DFT results

Within rev-vdW-DF2, monoclinic B4N2PSb [Cm] is found to have a DOS near EF (about ±0.2 eV) of 0.132 states/eV per atom.
Within SCAN, hexagonal BaGeSi [P-6m2] is found to have a DOS near EF (about ±0.2 eV) of 0.537 states/eV per atom.
rhombohedral Cu3MoTi3 [R3m] (at 1.5 GPa) was studied in SOGGA, where its DOS near EF (about ±0.2 eV) equals 0.946 states/eV per atom.
Within PBEsol, ε-Au3In (at 6 GPa) is found to have a DOS near EF (about ±0.2 eV) of 0.293 states/eV per atom.